r2SCAN gives rhombohedral RbHoO₂ (R3̄m) a phonon entropy at 50 K of 11.6 J/(mol K), a phonon entropy at 100 K of 36.4 J/(mol K), a phonon entropy at 200 K of 79.2 J/(mol K), a phonon entropy at 298 K of 112.0 J/(mol K), a phonon entropy at 600 K of 176.8 J/(mol K) and a phonon entropy at 1000 K of 226.4 J/(mol K).